Simulation summary

[r2SCAN+rVV10] BaSnF6 (11-20) (R-3) covered by Li2Se (111) (Fm-3m): work of separation = 0.33 J/m², shortest distance across = 1.92 Å, interface dipole = -0.25 eV